With rev-vdW-DF2, we obtain for Pt2SSe3 [Pm] a conventional cell volume of 119.9 Å³ and a number of atoms in the cell of 6.

With r²SCAN, we obtain for AuGaSe2 [I-42m] a conventional cell volume of 427.5 Å³ and a number of atoms in the cell of 16.

With PET-OMAD-S+D3(BJ) (machine-learned potential), we obtain for chalcopyrite lithium indium ditelluride [I-42d] a conventional cell volume of 491.3 Å³, a number of formula units Z of 4 and a volume per atom of 30.71 Å³.

Calculations on BaCu2Se2 [I4/mmm] with PBE yield a conventional cell volume of 218.4 Å³, a number of atoms in the cell of 10 and a volume per atom of 21.84 Å³.

Calculations on Mg4S2SeTe [P3m1] with PBE yield a conventional cell volume of 212.4 Å³ and a number of atoms in the cell of 8.

Calculations on antiperovskite Fe3PdN with r²SCAN yield a conventional cell volume of 56.90 Å³ and a number of atoms in the cell of 5.

With PBEsol, we obtain for K3Cu2AgC6 [C2/m] (remark: doubtful: it relaxed to a cell whose proportions differ from the given one's by over 8%) a conventional cell volume (Z = 2) of 538.3 Å³ and a volume per atom of 22.43 Å³.

Calculations on Hf3ZrIr4Sn4 [Pm] with r²SCAN yield a conventional cell volume of 232.8 Å³ and a number of formula units Z of 1.

With r²SCAN, we obtain for Bi7As9O24 [P1] a conventional cell volume of 633.2 Å³ and a number of atoms in the cell of 40.

Calculations on MnFe3Co2Ni4 [Pmm2] with HSE06 (remark: doubtful: it relaxed to a cell whose proportions differ from the given one's by over 8%) yield a conventional cell volume (Z = 1) of 122.0 Å³.

With r²SCAN, we obtain for HfNb4Cu2 [I4mm] a conventional cell volume (Z = 2) of 235.5 Å³.

Calculations on CaTiCl5 [C2/c] with r²SCAN yield a conventional cell volume (28 atoms) of 750.4 Å³.

Calculations on CrIrCoPb [F-43m] with PET-OMat-S (machine-learned potential) yield a conventional cell volume of 250.6 Å³ and a number of formula units Z of 4.

With r²SCAN, we obtain for FrKF2 [R-3m] a conventional cell volume (hexagonal axes, Z = 3) of 284.9 Å³.

Calculations on AgAlSe2 [Ama2] with PBEsol yield a conventional cell volume of 779.1 Å³ and a number of atoms in the cell of 32.

Calculations on K3La2ScS6 [C2/m] with r²SCAN+rVV10 yield a conventional cell volume of 641.0 Å³ and a number of formula units Z of 2.